First-principles data

Within r²SCAN, amorphous In49Ge29Zn14Sn8 oxide (remark: a learned potential made the glass) is found to have a total dielectric constant (electronic + ionic) of 14.349.

Within r²SCAN, amorphous Si₀.₈₁Zr₀.₁₉O₀.₅₅N₀.₉₇ (remark: a learned potential made the glass) is found to have a total dielectric constant (electronic + ionic) of 9.641.

Within r²SCAN+rVV10, amorphous Ge₂₄Te₄₄S₃₂ (at.%) (remark: a learned potential made the glass; the alloy has partly unmixed) is found to have a static dielectric constant (electronic + ionic) of 15.0.

Within r²SCAN, amorphous Hf42La31Zr16Ti11 oxide (remark: a learned potential made the glass) is found to have a total dielectric constant (electronic + ionic) of 20.901.

Within r²SCAN, amorphous In₂O₃–SnO₂–Ga₂O₃ (49.6 mol% In₂O₃, 45 mol% SnO₂, 5.4 mol% Ga₂O₃) (remark: a learned potential made the glass) is found to have a total dielectric constant (electronic + ionic) of 15.654.

amorphous ZrO₂–SiO₂ (83 mol% ZrO₂, 17 mol% SiO₂) was studied in r²SCAN (remark: a learned potential made the glass), where its total dielectric constant (electronic + ionic) equals 19.814.

amorphous Hf80Y11Mg9 oxide was studied in r²SCAN (remark: a learned potential made the glass), where its total dielectric constant (electronic + ionic) equals 17.365.

amorphous (Ta₂O₅)₀.₃₁₆(HfO₂)₀.₃₈₂(BaO)₀.₃₀₃ was studied in r²SCAN (remark: a learned potential made the glass), where its total dielectric constant (electronic + ionic) equals 16.6.